First-principles data

HSE06 hybrid DFT predicts that NiBi2 [C2/m] has a unit-cell volume of 282.1 Å³ and a number of formula units Z of 4. PET-OMat-S (machine-learned potential) predicts that Sc2SbTe [R-3m] has a unit-cell volume (hexagonal axes) of 307.8 Å³ and a number of formula units Z of 3. r2SCAN+rVV10 predicts that K2Cr2HAsO10 [P31] has a unit-cell volume (48 atoms) of 717.1 Å³. SevenNet-l3i5 (machine-learned potential) gives SiGeAs2O [P21] (remark: doubtful: it relaxed to a cell whose proportions differ from the given one's by over 8%) a unit-cell volume of 211.2 Å³ and a number of formula units Z of 2. vdW-DF3-opt2 predicts that rock-salt ZrN [Fm-3m] has a unit-cell volume of 95.80 Å³ and a number of formula units Z of 4. GGA-PBEsol gives CrTiNbN3 [P3m1] a unit-cell volume (6 atoms) of 56.52 Å³. HSE06 hybrid DFT predicts that BaRh2In [R-3m] has a unit-cell volume (hexagonal axes, Z = 3) of 309.8 Å³. r2SCAN meta-GGA predicts that LaAg2Ga3 [P6/mmm] has a unit-cell volume (6 atoms) of 118.6 Å³.